| crystal | symmetry | functional | result |
|---|---|---|---|
| ZnBa2Ge | Amm2 | GGA-PBEsol | unit cell volume 259.4 Å³; number of atoms in the cell 8 |
| Y5Ge2Sb | I4/mcm | r²SCAN | unit cell volume 839.4 Å³; number of formula units Z 4 |
| PtCa3Sr | Amm2 | r²SCAN | unit cell volume 386.9 Å³; number of formula units Z 2 |
| AuCo4Ru4 | I4/mmm | HSE06 | unit cell volume (Z = 2) 222.2 Å³ |
| Co2NaO4 | I41/amd | r2SCAN+U | unit cell volume 283.1 Å³; number of atoms in the cell 28 |
| GaInCu2Se2O2 | Fmm2 | r²SCAN | unit cell volume 549.8 Å³; number of atoms in the cell 32 |
| MoWB8 | P-6m2 | r²SCAN | unit cell volume 82.40 Å³; number of formula units Z 1; volume per atom 8.240 Å³ |
| Ir3Nb | Pm-3m | r²SCAN | unit cell volume 59.28 Å³; number of formula units Z 1 |
| InPd2Sr2 | C2/c | SevenNet-0 (machine-learned potential) | unit cell volume 528.5 Å³; number of atoms in the cell 20 |
| RuW4 | I4/m | r2SCAN+SOC | unit cell volume 155.3 Å³; number of formula units Z 2 |
| C4H8CuO6 | P-1 | r2SCAN+rVV10 | unit cell volume (38 atoms) 351.9 Å³; volume per atom 9.260 Å³ |
| PtPdSe4 | P21/c | GGA-PBEsol | unit cell volume (Z = 2) 231.0 Å³ |
| PbS2 | I4/mcm | PET-OMAD-S (machine-learned potential) | unit cell volume (12 atoms) 275.5 Å³ |
| SnGe4S2Se3 | R3m | PET-OMat-S (machine-learned potential) | unit cell volume (hexagonal axes) 710.8 Å³; number of atoms in the cell 30 |
| LaPtCuSn2 | I-4m2 | r²SCAN | unit cell volume (10 atoms) 225.6 Å³ |
| Pd2SrBaP2 | P-3m1 | r²SCAN | unit cell volume 139.2 Å³; number of formula units Z 1; volume per atom 23.20 Å³ |
| HfSrO3 | Cmcm | MACE-MPA-0 (machine-learned potential) | unit cell volume 274.7 Å³; number of atoms in the cell 20; volume per atom 13.74 Å³ |
| NbTiSi2 | C2/m | PET-MAD-S 1.6 (machine-learned potential) | unit cell volume 121.7 Å³; number of atoms in the cell 8 |
| SnIn2HgP4 | P-42m | r2SCAN+rVV10 | unit cell volume 202.2 Å³; number of atoms in the cell 8 |
| AlLa3 | Pm-3m | r²SCAN | unit cell volume (4 atoms) 123.9 Å³ |
| Ta3VW2 | P4/mmm | GGA-PBEsol | unit cell volume (Z = 1) 97.10 Å³; volume per atom 16.18 Å³ |
| V2TiSrO8 | C2/m | GGA-PBEsol | unit cell volume (24 atoms) 343.9 Å³ |
| In5CoCe | P4/mmm | r2SCAN0 | unit cell volume 167.2 Å³; number of atoms in the cell 7 |
| Ge3SnSeTe3 | P4/mmm | GGA-PBEsol | unit cell volume 210.1 Å³; number of formula units Z 1 |